First-principles data

According to HSE, a (10-10) slab of RbAgF2 in No. 166 (4.7 Å thick film) has a valence band maximum below the vacuum level of 5.65 eV.